First-principles data

Task: estimate the r2SCAN+rVV10 with HSE06 band edges result for chromium nitride (100) (Fm-3m) on top of zinc orthostannate (001) (Imma) [spinel (100)].
Answer: VBO (CrN − Zn2SnO4) 1.79 eV and CBO (CrN − Zn2SnO4) 0.597 eV

Q: What does r2SCAN+rVV10 with HSE06 band edges give for magnesium fluoride (101) (P42/mnm) on top of germanium dioxide (100) (P42/mnm)?
A: The VBO (MgF2 − GeO2) is -2.79 eV and the CBO (MgF2 − GeO2) is 3.09 eV.

Task: estimate the r2SCAN+rVV10 with HSE06 band edges result for Sb2TeSe2 (0001) (R3m) on top of zinc thioaluminate (111) (Fd-3m).
Answer: VBO (Sb2TeSe2 − ZnAl2S4) 0.332 eV and CBO (Sb2TeSe2 − ZnAl2S4) -2.58 eV

Q: What does r2SCAN+rVV10 with HSE06 band edges give for calcium cyanamide (01-12) (R-3m) on top of SrAu2O4 (112) (I41/a)?
A: The VBO (CaCN2 − SrAu2O4) is 0.277 eV and the CBO (CaCN2 − SrAu2O4) is 2.00 eV.

Task: estimate the r2SCAN+rVV10 with HSE06 band edges result for zinc metasilicate (110) (C2/c) on top of potassium fluoride (100) (Fm-3m).
Answer: VBO (ZnSiO3 − KF) 0.78 eV and CBO (ZnSiO3 − KF) -2.07 eV

Q: What does r2SCAN+rVV10 with HSE06 band edges give for magnesium tungstate (010) (P2/c) on top of tin dioxide (100) (P42/mnm)?
A: The VBO (MgWO4 − SnO2) is 0.434 eV and the CBO (MgWO4 − SnO2) is 2.39 eV.

Q: What does r2SCAN+rVV10 with HSE06 band edges give for ScAlN2 (110) (Pmc21) [wurtzite (10-10)] on top of scandium oxide (110) (Ia-3)?
A: The VBO (ScAlN2 − Sc2O3) is 1.65 eV and the CBO (ScAlN2 − Sc2O3) is 0.17 eV.

Q: What does r2SCAN+rVV10 with HSE06 band edges give for Ibam Ba2ZnSb2(010) on P63mc CdSe(11-20)?
A: The VBO (Ba2ZnSb2 − CdSe) is 0.60 eV and the CBO (Ba2ZnSb2 − CdSe) is -0.24 eV.

Q: What does r2SCAN+rVV10 with HSE06 band edges give for copper aluminum diselenide (101) (I-42d) on top of CuBS2 (101) (I-42d)?
A: The VBO (CuAlSe2 − CuBS2) is 0.11 eV and the CBO (CuAlSe2 − CuBS2) is -0.32 eV.

Experimentally, the interface of BaSnO3 with LaInO3 (perovskite) has a conduction band offset of 1.6 eV (in size, approximate).
Q: What does r2SCAN+rVV10 with HSE06 band edges give for lanthanum indate (100) (Pnma) on top of barium stannate (110) (Pm-3m)?
A: The VBO (LaInO3 − BaSnO3) is 0.429 eV and the CBO (LaInO3 − BaSnO3) is 2.19 eV.

Q: What does r2SCAN+rVV10 with HSE06 band edges give for barium zirconate (110) (Pm-3m) on top of gallium arsenide (110) (F-43m)?
A: The VBO (BaZrO3 − GaAs) is -3.31 eV and the CBO (BaZrO3 − GaAs) is 0.06 eV.

Task: estimate the r2SCAN+rVV10 with HSE06 band edges result for calcium sulfide (100) (Fm-3m) on top of sodium phosphide (10-11) (P63/mmc).
Answer: VBO (CaS − Na3P) -1.50 eV and CBO (CaS − Na3P) 0.734 eV

Task: estimate the r2SCAN+rVV10 with HSE06 band edges result for CuBSe2 (110) (I-42d) on top of Bi2Te2Se (0001) (R-3m).
Answer: VBO (CuBSe2 − Bi2Te2Se) -0.187 eV and CBO (CuBSe2 − Bi2Te2Se) 1.86 eV

Q: What does r2SCAN+rVV10 with HSE06 band edges give for cadmium diphosphide (100) (Pna21) on top of germanium difluoride (100) (P212121)?
A: The VBO (CdP2 − GeF2) is 1.65 eV and the CBO (CdP2 − GeF2) is -1.38 eV.

Task: estimate the r2SCAN+rVV10 with HSE06 band edges result for calcium metaborate (001) (Pbcn) on top of calcium selenide (100) (Fm-3m), lattice match 2.
Answer: VBO (CaB2O4 − CaSe) -2.49 eV and CBO (CaB2O4 − CaSe) 1.89 eV

Task: estimate the r2SCAN+rVV10 with HSE06 band edges result for indium phosphide (111)B (F-43m) on top of cadmium selenide (10-10) (P63mc).
Answer: VBO (InP − CdSe) 0.55 eV and CBO (InP − CdSe) 0.48 eV